First-principles data

## TaPd9Zn2 (space group P4/mmm)
r²SCAN results
heat of formation: -0.42 eV per atom

## monoclinic SrPbCdO2ICl (space group Cm)
MACE-MPA-0 (machine-learned potential) results
Voigt–Reuss–Hill shear modulus: 13.26 GPa
Young's modulus (Voigt–Reuss–Hill average): 34.72 GPa
νH: 0.309
polycrystalline longitudinal elastic wave velocity vl: 2.936 km s⁻¹
shear sound speed (polycrystalline): 1.543 km s⁻¹
Debye temperature (elastic): 174.3 K

## tetragonal SnPbTe2 (space group P4/mmm)
r²SCAN+rVV10 results
E_mix (ref. PbTe and SnTe, both Fm-3m): 7.322 meV per atom

## fcc Pd (100) on a hexagonal GaN (10-10) substrate
r²SCAN+rVV10 results
remark: this method failed a lab check: work of separation
work of separation (WoS): 2.71 J/m²

## rhombohedral TlHIBr (space group R3m)
r²SCAN+rVV10 results
E(VB) − E(VB−1): 0.52 eV

## B2 PdIn, Au(Pd), 1 in 16
PET-OMat-S (machine-learned potential) results
ΔE_sub: 0.80 eV

## triclinic KAg2ZrF8 (space group P-1)
r²SCAN results
net spin moment: 0.00 Bohr magnetons per atom

## orthorhombic BaFeN2 (space group Cmce)
HSE06 results
calculated lowest direct bandgap: 1.76 eV

## tetragonal NaLi2BrI2 (space group I4/mmm), at 2 GPa
r²SCAN+D3(BJ) results
frequency of the lowest Γ-point optical mode (negative values denote imaginary frequencies): 50.85 cm^-1
ε∞ (isotropic average): 3.626
directionally averaged long-wavelength refractive index: 1.904
double refraction (ne − no): -0.022

## LuAuIn (space group P-62m)
r²SCAN results
zz component of the Lu electric-field-gradient tensor in its principal axis system: -8.18 ×10²¹ V/m²
Lu quadrupolar asymmetry parameter ηQ: 0.82
Lu quadrupolar coupling constant CQ (absolute value): 690 MHz
highest Lu NQR frequency: 137 MHz
zz component of the In electric-field-gradient tensor in its principal axis system: -6.61 ×10²¹ V/m²
In quadrupolar asymmetry parameter ηQ: 0.63

## rhombohedral Sc2MgC (space group R-3m)
r²SCAN results
shear elastic modulus: 44.0 GPa
Young's modulus of elasticity: 108 GPa
Poisson's ratio σ: 0.23
mass density: 2.72 g/cm³
bulk modulus: 66.4 GPa
A^U: 1.5

## Heusler YCu2In
GGA-PBEsol results
DOS within ~0.2 eV of EF: 0.343 states/eV per atom
mean Fermi velocity ⟨vF⟩: 6.763 10⁵ m/s
Drude plasma energy ħω_p averaged over directions: 4.949 eV
directionally averaged resistivity–mean free path product: 14.23 10⁻¹⁶ Ω m²

## cubic InAs (100) on a tetragonal CdZnTe2 (001) [zincblende (100)] substrate, coincidence cell 4
HSE06 results
remark: not checked against measurements
barrier height for holes going from the film to the substrate: -0.14 eV
barrier height for electrons going from the substrate to the film: -1.38 eV

## orthorhombic Cs3GaBi2 (space group Ibam)
r²SCAN+rVV10 results
Bi quadrupolar coupling constant CQ (absolute value): 637 MHz
highest Bi NQR frequency: 105 MHz

## orthorhombic Ca2Au3Sn (space group Fmmm)
r²SCAN results
unscreened plasma frequency: 4.56 eV
rms electron group velocity at EF: 8.33 ×10⁵ m/s
resistivity–mean free path product (ρλ): 21.1 ×10⁻¹⁶ Ω m²
plasma frequency along the direction where it is lowest: 3.82 eV
largest principal value of ωp: 5.46 eV
electrical resistivity times electron mean free path (ρ·λ) for transport along the best axis: 14.1 ×10⁻¹⁶ Ω m²

## SrCuSF (space group P4/nmm)
an optimally tuned hybrid (PBE-based, with a spin-orbit correction) results
calculated smallest vertical gap minus fundamental gap at the optimally tuned hybrid level: 0.00 eV

## orthorhombic LaYAuSi3 (space group Fmmm)
r²SCAN results
zz component of the La electric-field-gradient tensor in its principal axis system: -2.32 ×10²¹ V/m²
La quadrupolar asymmetry parameter ηQ: 0.04
La quadrupolar coupling constant CQ (absolute value): 11.6 MHz
highest La NQR frequency: 2.48 MHz
zz component of the Y electric-field-gradient tensor in its principal axis system: -1.52 ×10²¹ V/m²

## Gd2MoO6 (space group I41/acd)
r²SCAN results
frequency of the highest phonon mode: 916 cm^-1
phonon band center: 347 cm^-1
Debye temperature from the mean phonon frequency: 665 K
width of the widest forbidden frequency range between phonon bands: 149 cm^-1
phonon zero-point energy EZP: 64.5 meV per atom
constant-volume specific heat capacity at 298 K: 0.342 J/g·K

## trigonal PtAu2Sb6 (space group P-31m)
r²SCAN+rVV10 results
optical absorption per unit volume of a small spherical particle in water between 400 and 700 nm: 12 μm²/μm³
optical absorption per unit volume of a small spherical particle in water between 700 and 1350 nm: 3.7 μm²/μm³

## orthorhombic Ba3Ge5 (space group Cmcm)
r²SCAN results
resistivity temperature coefficient α at 300 K: 0.35 % per K
specific electrical resistance at 77 K: 22 μΩ cm
lowest 8 nm nanowire resistivity among the three axes at 300 K: 130 μΩ cm
current-weighted MFP at 300 K: 3.1 nm
Drude momentum relaxation time at 300 K: 8.2 fs
κe (Wiedemann–Franz, 300 K): 6.1 W m-1 K-1

## orthorhombic MoPtSi (space group Pnma)
r²SCAN results
density of states at the Fermi level with spin-orbit coupling: 0.41 per eV per atom

## tetragonal Sr2Cu4BiAs3 (space group P-4m2)
r²SCAN results
electronic DOS at the Fermi energy: 0.26 per eV per atom

## HfWO5 (space group C2/c)
HSE06 results
calculated lowest direct bandgap: 4.25 eV
calculated band gap including spin-orbit coupling: 4.16 eV
mass density: 6.03 g/cm³
decomposition energy (negative if stable): 90 meV per atom

## monoclinic Cu2TeBr8 (space group C2/m)
r²SCAN+rVV10 results
energy above the hull (EAH): 127 meV per atom
cohesive energy (E_coh): 2.34 eV per atom
mass density: 4.33 g/cm³
SOC-corrected formation energy: -0.280 eV per atom

## stannite Cu2CdGeTe4, Ti(Cd), 1 in 5
GGA-PBEsol results
remark: doubtful
total magnetic moment per cell: 0.500 Bohr magnetons
largest on-site spin moment: 0.417 Bohr magnetons

## tetragonal CeCoP (space group I4_1md)
r²SCAN results
magnetisation μ0M: 0.019 T
spin polarization ratio at the Fermi level: 72 %

## orthorhombic Ba3AuO4 (001) (space group Cmmm)
r²SCAN+rVV10 results
E_surf: 0.70 J/m²

## hexagonal FeNb4S8 (10-10) (space group P6_3/mmc), outermost layer a half layer of Nb, subsurface 2 S, 2 S, FeNb2, 2 S, 2 S, 2 Nb and 2 S
r²SCAN results
Nb surface-atom displacement along the outward normal, referenced to the slab center: -0.29 Å

## Ti4Mo2Ge5 (space group C2/c), As substituting for Ge (next to 2 Ge, 4 Mo and 5 Ti), 1 in 20
HSE06 results
DOS within ~0.4 eV of EF: 0.431 states/eV per atom

## monoclinic In2SnBi2 (space group C2/m)
r²SCAN+rVV10 results
unscreened plasma frequency: 7.96 eV
rms electron group velocity at EF: 12.2 ×10⁵ m/s
resistivity–mean free path product (ρλ): 9.89 ×10⁻¹⁶ Ω m²
plasma frequency along the direction where it is lowest: 7.72 eV
largest principal value of ωp: 8.08 eV
electrical resistivity times electron mean free path (ρ·λ) for transport along the best axis: 9.64 ×10⁻¹⁶ Ω m²

## hexagonal Y3AgAl3Sn2 (space group P-62m)
r²SCAN results
orbital-resolved DOS at EF for Y 4d (eV⁻¹ per Y atom): 0.61
orbital-resolved DOS at EF for Ag 4d (eV⁻¹ per Ag atom): 0.092
orbital-resolved DOS at EF for Al 3p (eV⁻¹ per Al atom): 0.20
orbital-resolved DOS at EF for Sn 5s (eV⁻¹ per Sn atom): 0.019
orbital-resolved DOS at EF for Sn 5p (eV⁻¹ per Sn atom): 0.24

## monoclinic La3SbPN (space group P2_1/m)
r²SCAN+rVV10 results
ε2 at 3 eV excluding the intraband (Drude) term: 8.5
ε2 at 5 eV excluding the intraband (Drude) term: 7.1